Calculated properties

Q: What does r²SCAN+rVV10 give for ReS2Br8 (C2/m, monoclinic)?
A: The cell volume is 651.2 Å³ and the number of formula units Z is 2.